First-principles data

CeCo₂As₂ in I4/mmm, #139 by r2SCAN -> volume of the unit cell (Z = 2) 165.8 Å³, volume per atom 16.58 Å³
Ba₂HgMoO₆ in I4/m, #87 by HSE06 -> volume of the unit cell (20 atoms) 297.9 Å³, volume per atom 14.90 Å³
KTlHfF6 in P312 by PET-MAD-S 1.6 (machine-learned potential) -> volume of the unit cell (Z = 1) 176.7 Å³, volume per atom 19.64 Å³
BaCuTeO₆ in P312, #149 by MACE-MPA-0 (machine-learned potential) -> volume of the unit cell (Z = 1) 138.0 Å³
Cd₂HgTe₃ in Cmc2₁, #36 by r2SCAN+rVV10 -> volume of the unit cell (24 atoms) 832.2 Å³
CaCd₂GeSi in I4mm, #107 by r2SCAN+D3(BJ)-ATM -> volume of the unit cell (Z = 2) 218.5 Å³
Hf2WGa3 in R-3m by r2SCAN -> volume of the unit cell (hexagonal axes, Z = 3) 306.3 Å³
KNaH₂ in I4₁/amd, #141 by r2SCAN+rVV10 -> volume of the unit cell 288.0 Å³, number of formula units Z 4
LuIn₂AuO₆ in P1̄, #2 by PBEsol -> volume of the unit cell 126.3 Å³, number of atoms in the cell 10
TaVOs in I4mm, #107 by r2SCAN -> volume of the unit cell (6 atoms) 89.94 Å³
BaSnV₂O₈ in P3̄m1, #164 by r2SCAN -> volume of the unit cell (Z = 1) 196.4 Å³
Y2Ge2O7 in P43212 by r2SCAN -> volume of the unit cell 576.4 Å³, number of formula units Z 4, volume per atom 13.10 Å³
MgAl₂S₄ in I4̄, #82 by PBEsol -> volume of the unit cell (Z = 2) 303.6 Å³, volume per atom 21.69 Å³
RbHf4Cl5 in P2/c by r2SCAN+rVV10 -> volume of the unit cell 481.0 Å³, number of atoms in the cell 20
Zn₂BC₂ in I4/mmm, #139 by HSE06 -> volume of the unit cell 107.1 Å³, number of atoms in the cell 10
Nb₄FeP in I422, #97 by r2SCAN -> volume of the unit cell 189.6 Å³, number of atoms in the cell 12
BaSrAg4As4 in I41/amd by PET-OMAD-S (machine-learned potential) -> volume of the unit cell (40 atoms) 885.6 Å³
ZrNb₁₀N in P4/nmm, #129 by r2SCAN -> volume of the unit cell (24 atoms) 411.4 Å³, volume per atom 17.14 Å³
Cs₃BiAs₆Se₁₂ in P3̄, #147 by HSE06 -> volume of the unit cell 768.8 Å³, number of formula units Z 1
Ga₄PAs₂Sb in Amm2, #38 by r2SCAN -> volume of the unit cell 377.5 Å³, number of formula units Z 2
VTiSiC3 in P3m1 by PBEsol -> volume of the unit cell (6 atoms) 68.52 Å³
NbNiSi in F4̄3m, #216 by SevenNet-0 (machine-learned potential) -> volume of the unit cell (12 atoms) 181.5 Å³
Ge₅Te₄I₂ in Cm, #8 by vdW-DF-cx -> volume of the unit cell (22 atoms) 632.7 Å³
ordered Cd₀.₆Hg₀.₄S₀.₂Te₀.₈ in Imm2, #44 by Stillinger-Weber (force field) -> volume of the unit cell (20 atoms) 637.9 Å³